DFT results

crystal; space group; method; result
Ti3Si2; P4/mbm; DFT (r2SCAN); "electron phonon coupling lambda 0.32; three lowest branches share of lambda 19 %; superconducting temperature 0.00 K; superconducting temperature anisotropic 0.00 K; Sommerfeld coefficient with phonon enhancement 11 mJ/(K² mol of formula units); states of both spins at Fermi level 0.72 per eV per atom"
SmCuSb2; P4/nmm; DFT (r2SCAN); "electron phonon coupling lambda 0.40; three lowest branches share of lambda 30 %; superconducting temperature without 4f moments 0.17 K; superconducting temperature anisotropic without 4f moments 0.32 K; superconducting temperature by McMillan's formula without 4f moments 0.21 K; superconducting temperature by Allen and Dynes formula without 4f moments 0.21 K"
Sc2Rh3In; P-3m1, no. 164; DFT (r2SCAN); "electron phonon coupling lambda 0.07; three lowest branches share of lambda 15 %; superconducting temperature 0.00 K; superconducting temperature anisotropic 0.00 K; Sommerfeld coefficient with phonon enhancement 2.8 mJ/(K² mol of formula units); states of both spins at Fermi level 0.18 per eV per atom"
CrB-type ThCo; -; DFT (r2SCAN); "electron phonon coupling lambda 0.47; three lowest branches share of lambda 48 %; superconducting temperature 0.48 K; superconducting temperature anisotropic 0.55 K; superconducting temperature by McMillan's formula 0.56 K; superconducting temperature by Allen and Dynes formula 0.57 K"
Y2Au3GaAl4; P-4m2, no. 115; DFT (r2SCAN); "electron phonon coupling lambda 0.42; three lowest branches share of lambda 27 %; superconducting temperature 0.31 K; superconducting temperature anisotropic 0.33 K; superconducting temperature by McMillan's formula 0.38 K; superconducting temperature by Allen and Dynes formula 0.39 K"
Ba5Al5Pb; P-6m2; PBEsol with spin–orbit coupling; "electron phonon coupling lambda 0.40; three lowest branches share of lambda 17 %; superconducting temperature 0.17 K; superconducting temperature anisotropic 0.18 K; superconducting temperature by McMillan's formula 0.21 K; superconducting temperature by Allen and Dynes formula 0.22 K"
LaAuIn; P-62m, no. 189; DFT (r2SCAN); "electron phonon coupling lambda 0.27; three lowest branches share of lambda 28 %; superconducting temperature 0.00 K; superconducting temperature anisotropic 0.00 K; Sommerfeld coefficient with phonon enhancement 3.8 mJ/(K² mol of formula units); states of both spins at Fermi level 0.43 per eV per atom"
Nb3B4; Immm, no. 71; DFT (r2SCAN); "electron phonon coupling lambda 0.35; three lowest branches share of lambda 25 %; superconducting temperature 0.21 K; superconducting temperature anisotropic 0.26 K; superconducting temperature by McMillan's formula 0.24 K; superconducting temperature by Allen and Dynes formula 0.24 K"
Mo3B; Cmcm, no. 63; DFT (r2SCAN); "electron phonon coupling lambda 0.86; three lowest branches share of lambda 31 %; superconducting temperature 9.5 K; superconducting temperature anisotropic 9.8 K; superconducting temperature by McMillan's formula 9.9 K; superconducting temperature by Allen and Dynes formula 10 K"
Y3Ag2Al7; R-3m, no. 166; DFT (r2SCAN); "electron phonon coupling lambda 0.24; three lowest branches share of lambda 13 %; superconducting temperature 0.00 K; superconducting temperature anisotropic 0.00 K; Sommerfeld coefficient with phonon enhancement 12 mJ/(K² mol of formula units); states of both spins at Fermi level 0.35 per eV per atom"
Zr5Sn3N; P6_3/mcm, no. 193; DFT (r2SCAN); "electron phonon coupling lambda 0.44; three lowest branches share of lambda 14 %; superconducting temperature 0.54 K; superconducting temperature anisotropic 0.54 K; superconducting temperature by McMillan's formula 0.62 K; superconducting temperature by Allen and Dynes formula 0.63 K"
half-Heusler MnRhSb; -; DFT (PBEsol); "electron phonon coupling lambda (carriers by spin, minority) 0.20; transport electron phonon coupling (carriers by spin, minority) 0.20"
TmPtAl; Pnma, no. 62; DFT (r2SCAN); "electron phonon coupling lambda 0.35; three lowest branches share of lambda 28 %; superconducting temperature without 4f moments 0.00 K; superconducting temperature anisotropic without 4f moments 0.00 K; Sommerfeld coefficient with phonon enhancement 3.8 mJ/(K² mol of formula units); states of both spins at Fermi level 0.40 per eV per atom"
Fe7Co; Im-3m, no. 229; DFT (PBEsol); "electron phonon coupling lambda (carriers by spin, minority) 0.25; transport electron phonon coupling (carriers by spin, minority) 0.25"
C49 HfSi2; Cmcm; DFT (r2SCAN); "electron phonon coupling lambda 0.25; three lowest branches share of lambda 23 %; superconducting temperature 0.00 K; superconducting temperature anisotropic 0.00 K; Sommerfeld coefficient with phonon enhancement 1.9 mJ/(K² mol of formula units); states of both spins at Fermi level 0.21 per eV per atom"